First-principles data

[r2SCAN+rVV10] cubic ZnS(110)/KHoS₂(101̄1) stack: work of separation = 0.287 J/m², shortest distance across = 2.40 Å, interface dipole = 1.66 eV